[HSE06 + SOC] In2AsP (I-42d): intrinsic Seebeck coefficient along the a axis at 600 K = -553 μV/K, intrinsic Seebeck coefficient along the a axis at 900 K = -350 μV/K, intrinsic c-axis thermopower at 600 K = -551 μV/K, intrinsic c-axis thermopower at 900 K = -349 μV/K
[HSE06 + SOC] InGa2Sb3 (No. 9): thermoelectric power of the undoped crystal at 300 K = -538 μV/K, thermoelectric power of the undoped crystal at 600 K = -268 μV/K, thermoelectric power of the undoped crystal at 900 K = -208 μV/K
[HSE06 + SOC] AgCuIn2Te4 (No. 121): intrinsic Seebeck coefficient along the a axis at 300 K = -615 μV/K, intrinsic Seebeck coefficient along the a axis at 600 K = -315 μV/K, intrinsic Seebeck coefficient along the a axis at 900 K = -222 μV/K, intrinsic c-axis thermopower at 300 K = -599 μV/K, intrinsic c-axis thermopower at 600 K = -292 μV/K, intrinsic c-axis thermopower at 900 K = -192 μV/K
[r2SCAN + SOC] Cu2CdGeTe2S2 (No. 42) (remark: The undoped crystal's own electrons and holes change the coefficient by 10 μV/K or more up to 10¹⁸ per cm³ at 300 K, up to 10¹⁹ at 600 K and up to 10²⁰ at 900 K, and the second set's often at heavier doping and lower temperature too. Those values, of which some even have their sign reversed, hang on the gap, and on giving electrons and holes the same relaxation time. r2SCAN usually makes a gap too narrow. HSE06 gives these bands a gap of 0.72 eV): intrinsic c-axis thermopower at 300 K = -269 μV/K, intrinsic c-axis thermopower at 600 K = -178 μV/K, intrinsic c-axis thermopower at 900 K = -148 μV/K
[r2SCAN + SOC] chalcopyrite CuInSe2 (No. 122) (remark: The undoped crystal's own electrons and holes change the coefficient by 10 μV/K or more up to 10¹⁹ per cm³ at 300 K, up to 10²⁰ at 600 K and up to 10²⁰ at 900 K, and the second set's often at heavier doping and lower temperature too. Those values, of which some even have their sign reversed, hang on the gap, and on giving electrons and holes the same relaxation time. r2SCAN can close a real gap): intrinsic Seebeck coefficient along the a axis at 300 K = -66 μV/K, intrinsic Seebeck coefficient along the a axis at 600 K = -68 μV/K, intrinsic Seebeck coefficient along the a axis at 900 K = -61 μV/K, intrinsic c-axis thermopower at 300 K = -60 μV/K, intrinsic c-axis thermopower at 600 K = -61 μV/K, intrinsic c-axis thermopower at 900 K = -51 μV/K
[r2SCAN + SOC] BiZnO3 (No. 146) (remark: The undoped crystal's own electrons and holes change the coefficient by 10 μV/K or more up to 10¹⁸ per cm³ at 600 K and up to 10¹⁹ at 900 K, and the second set's often at heavier doping and lower temperature too. Those values, of which some even have their sign reversed, hang on the gap, and on giving electrons and holes the same relaxation time. r2SCAN usually makes a gap too narrow. HSE06 gives these bands a gap of 1.46 eV): thermoelectric power of the undoped crystal at 600 K = -250 μV/K, thermoelectric power of the undoped crystal at 900 K = -214 μV/K
[HSE06] ErB2C2 (P4/mbm): intrinsic Seebeck coefficient along the a axis at 300 K = -1 μV/K, intrinsic Seebeck coefficient along the a axis at 600 K = -3 μV/K, intrinsic Seebeck coefficient along the a axis at 900 K = -4 μV/K, intrinsic c-axis thermopower at 300 K = -12 μV/K, intrinsic c-axis thermopower at 600 K = -22 μV/K, intrinsic c-axis thermopower at 900 K = -27 μV/K
[HSE06 + SOC] α-PbO: intrinsic Seebeck coefficient along the a axis at 900 K = -773 μV/K, intrinsic c-axis thermopower at 900 K = -342 μV/K
[r2SCAN + SOC] Ag2ZnIn2S5 (No. 8) (remark: The undoped crystal's own electrons and holes change the coefficient by 10 μV/K or more up to 10¹⁸ per cm³ at 600 K and up to 10¹⁹ at 900 K, and the second set's often at heavier doping and lower temperature too. Those values, of which some even have their sign reversed, hang on the gap, and on giving electrons and holes the same relaxation time. r2SCAN usually makes a gap too narrow. HSE06 gives these bands a gap of 1.25 eV): Seebeck coefficient α (undoped, direction of maximum σ, T = 600 K) = -125 μV/K, Seebeck coefficient α (undoped, direction of maximum σ, T = 900 K) = -81 μV/K, intrinsic thermopower along the second most conductive direction at 600 K = -484 μV/K, intrinsic thermopower along the second most conductive direction at 900 K = -355 μV/K, thermopower S at 600 K (undoped, direction of third-highest electrical conductivity) = -525 μV/K, thermopower S at 900 K (undoped, direction of third-highest electrical conductivity) = -377 μV/K
[HSE06 + SOC] La2S3 (Pnma): intrinsic Seebeck coefficient along the a axis at 900 K = -542 μV/K, undoped thermopower at 900 K with ∇T along b = -615 μV/K, intrinsic c-axis thermopower at 900 K = -529 μV/K
[HSE06 + SOC] Hf2N2S (No. 164): intrinsic Seebeck coefficient along the a axis at 900 K = -364 μV/K, intrinsic c-axis thermopower at 900 K = 391 μV/K
[r2SCAN + SOC] beta-PtO2 (No. 58) (remark: The undoped crystal's own electrons and holes change the coefficient by 10 μV/K or more up to 10¹⁸ per cm³ at 600 K and up to 10²⁰ at 900 K, and the second set's often at heavier doping and lower temperature too. Those values, of which some even have their sign reversed, hang on the gap, and on giving electrons and holes the same relaxation time. r2SCAN usually makes a gap too narrow. HSE06 gives these bands a gap of 2.04 eV): intrinsic Seebeck coefficient along the a axis at 600 K = 9 μV/K, intrinsic Seebeck coefficient along the a axis at 900 K = -51 μV/K, undoped thermopower at 600 K with ∇T along b = 164 μV/K, undoped thermopower at 900 K with ∇T along b = -33 μV/K, intrinsic c-axis thermopower at 600 K = -232 μV/K, intrinsic c-axis thermopower at 900 K = -263 μV/K